First-principles data

Ga2GeNiSr in I4mm by r2SCAN -> cell volume V 189.9 Å³, number of formula units Z 2
Fe2PtNi9 in Cmmm by PBEsol -> cell volume V (Z = 2) 263.2 Å³
BiLi2NbO6 in R-3 by PBEsol -> cell volume V (hexagonal axes, 30 atoms) 336.6 Å³
Ge2NdPt in Immm by r2SCAN -> cell volume V 646.1 Å³, number of atoms in the cell 32
Mg6O2RuS6 in I4/mmm by r2SCAN -> cell volume V 503.5 Å³, number of atoms in the cell 30
In2STe2 in I41md by PBEsol -> cell volume V 798.4 Å³, number of formula units Z 4
S2Zr in R-3m by r2SCAN+D3(BJ) -> cell volume V (hexagonal axes) 413.4 Å³, number of atoms in the cell 18
Heusler GaNi2Zr by BEEF-vdW -> cell volume V (Z = 4) 231.0 Å³
As4Ca3Hg2 in C2/m by PBEsol -> cell volume V 415.8 Å³, number of atoms in the cell 18, volume per atom 23.10 Å³
AsSc3Se in P21/m by r2SCAN -> cell volume V (Z = 2) 218.0 Å³
La2NiSb in Pnma by r2SCAN -> cell volume V 449.0 Å³, number of atoms in the cell 16
GeS in R3m by r2SCAN -> cell volume V (hexagonal axes) 156.8 Å³, number of atoms in the cell 6
Ag2HN in R3m by PBE+D3(BJ) -> cell volume V (hexagonal axes) 157.8 Å³, number of formula units Z 3
C4H11NO2Te in Pmn21 by rVV10 -> cell volume V (38 atoms) 348.3 Å³, volume per atom 9.167 Å³
As7GaS48Sb24 in Cm by r2SCAN+rVV10 -> cell volume V (160 atoms) 3899 Å³, volume per atom 24.37 Å³
Fe8Sn in R-3 by r2SCAN -> cell volume V (hexagonal axes, 27 atoms) 340.7 Å³, volume per atom 12.62 Å³